{"formula": "non-crystalline Si–Al–O–N (28.8 at.% Si, 13 at.% Al, 20.4 at.% O and 37.8 at.% N)", "xc": "r2SCAN+rVV10", "remark": "a learned potential made the glass", "k_min(300 K) in the Cahill-Pohl model [W/m·K]": 1.5, "high-temperature k_min from the Cahill model [W/m·K]": 2.1, "longitudinal acoustic velocity [km/s]": 8.89, "shear-wave velocity VS [km/s]": 5.12}
{"formula": "non-crystalline Al–Nb–Mg–Hf–O (13.7 at.% Al, 10.8 at.% Nb, 6.5 at.% Mg, 5 at.% Hf and 64 at.% O)", "xc": "r2SCAN+rVV10", "remark": "a learned potential made the glass", "k_min(300 K) in the Cahill-Pohl model [W/m·K]": 1.1, "high-temperature k_min from the Cahill model [W/m·K]": 1.2, "longitudinal acoustic velocity [km/s]": 5.73, "shear-wave velocity VS [km/s]": 3.08}
{"formula": "non-crystalline Si–Ca–La–O (20.5 at.% Si, 10.2 at.% Ca, 7.2 at.% La and 62 at.% O)", "xc": "r2SCAN+rVV10", "remark": "a learned potential made the glass", "k_min(300 K) in the Cahill-Pohl model [W/m·K]": 0.94, "high-temperature k_min from the Cahill model [W/m·K]": 1.1, "longitudinal acoustic velocity [km/s]": 5.41, "shear-wave velocity VS [km/s]": 2.82}
{"formula": "non-crystalline Ta–Ba–Ge–Si–O (17.8 at.% Ta, 6.2 at.% Ba, 4.9 at.% Ge, 3.6 at.% Si and 67.6 at.% O)", "xc": "r2SCAN+rVV10", "remark": "a learned potential made the glass", "k_min(300 K) in the Cahill-Pohl model [W/m·K]": 0.67, "high-temperature k_min from the Cahill model [W/m·K]": 0.72, "longitudinal acoustic velocity [km/s]": 3.76, "shear-wave velocity VS [km/s]": 2.07}
{"formula": "non-crystalline Si–O–N (41.4 at.% Si, 10 at.% O and 48.6 at.% N)", "xc": "r2SCAN+rVV10", "remark": "a learned potential made the glass", "k_min(300 K) in the Cahill-Pohl model [W/m·K]": 1.5, "high-temperature k_min from the Cahill model [W/m·K]": 2.3, "longitudinal acoustic velocity [km/s]": 9.64, "shear-wave velocity VS [km/s]": 5.58}
{"formula": "non-crystalline GaGeSe (atomic ratio Ga:Ge:Se = 12:25:63)", "xc": "r2SCAN+rVV10", "remark": "a learned potential made the glass; its conductivities tend to be high", "k_min(300 K) in the Cahill-Pohl model [W/m·K]": 0.32, "high-temperature k_min from the Cahill model [W/m·K]": 0.32, "longitudinal acoustic velocity [km/s]": 2.57, "shear-wave velocity VS [km/s]": 1.42}
{"formula": "non-crystalline Hf–La–Zr–Al–O–N (17.6 at.% Hf, 7.6 at.% La, 6.1 at.% Zr, 4.7 at.% Al, 60.1 at.% O and 3.8 at.% N)", "xc": "r2SCAN+rVV10", "remark": "a learned potential made the glass", "k_min(300 K) in the Cahill-Pohl model [W/m·K]": 0.88, "high-temperature k_min from the Cahill model [W/m·K]": 0.97, "longitudinal acoustic velocity [km/s]": 4.84, "shear-wave velocity VS [km/s]": 2.50}
{"formula": "non-crystalline Al–Si–Zr–O (26.4 at.% Al, 9.4 at.% Si, 1.9 at.% Zr and 62.3 at.% O)", "xc": "r2SCAN+rVV10", "remark": "a learned potential made the glass", "k_min(300 K) in the Cahill-Pohl model [W/m·K]": 1.3, "high-temperature k_min from the Cahill model [W/m·K]": 1.7, "longitudinal acoustic velocity [km/s]": 7.31, "shear-wave velocity VS [km/s]": 4.05}
{"formula": "non-crystalline Sn–Mg–Zr–Zn–O (16 at.% Sn, 11.5 at.% Mg, 7.6 at.% Zr, 3.1 at.% Zn and 61.8 at.% O)", "xc": "r2SCAN+rVV10", "remark": "a learned potential made the glass", "k_min(300 K) in the Cahill-Pohl model [W/m·K]": 1.0, "high-temperature k_min from the Cahill model [W/m·K]": 1.2, "longitudinal acoustic velocity [km/s]": 5.73, "shear-wave velocity VS [km/s]": 2.97}
{"formula": "non-crystalline In–Sn–Al–O (16.2 at.% In, 12 at.% Sn, 9.4 at.% Al and 62.4 at.% O)", "xc": "r2SCAN+rVV10", "remark": "a learned potential made the glass", "k_min(300 K) in the Cahill-Pohl model [W/m·K]": 1.0, "high-temperature k_min from the Cahill model [W/m·K]": 1.1, "longitudinal acoustic velocity [km/s]": 5.38, "shear-wave velocity VS [km/s]": 2.79}
{"formula": "non-crystalline Ti–Ta–Bi–O (18.5 at.% Ti, 8.3 at.% Ta, 6.3 at.% Bi and 67 at.% O)", "xc": "r2SCAN+rVV10", "remark": "a learned potential made the glass", "k_min(300 K) in the Cahill-Pohl model [W/m·K]": 0.84, "high-temperature k_min from the Cahill model [W/m·K]": 0.92, "longitudinal acoustic velocity [km/s]": 4.37, "shear-wave velocity VS [km/s]": 2.37}
{"formula": "non-crystalline PTe3Se6", "xc": "r2SCAN+rVV10", "remark": "a learned potential made the glass; its conductivities tend to be high", "k_min(300 K) in the Cahill-Pohl model [W/m·K]": 0.25, "high-temperature k_min from the Cahill model [W/m·K]": 0.25, "longitudinal acoustic velocity [km/s]": 2.19, "shear-wave velocity VS [km/s]": 1.16}
{"formula": "non-crystalline Zn–Sn–Mg–O (25.9 at.% Zn, 10.7 at.% Sn, 8 at.% Mg and 55.4 at.% O)", "xc": "r2SCAN+rVV10", "remark": "a learned potential made the glass", "k_min(300 K) in the Cahill-Pohl model [W/m·K]": 0.99, "high-temperature k_min from the Cahill model [W/m·K]": 1.1, "longitudinal acoustic velocity [km/s]": 5.23, "shear-wave velocity VS [km/s]": 2.69}